First-principles data

Compound	Symmetry	Theory	Bulk modulus B [GPa]
Sn4Ca4Ba3	No. 71	DFT (r2SCAN)	31
Mg6CaBa5	No. 71	DFT (r2SCAN)	18
Li3VF6	Pna21	r2SCAN+U	61
GaAlS3	Cc	DFT (r2SCAN)	37
ZrSr7Si6O21	No. 148	DFT (r2SCAN)	89